RbIrWO6 (space group Imma)
functional: r2SCAN meta-GGA
magnitude of the Ir spin magnetic moment with spin-orbit coupling: 0.53 Bohr magnetons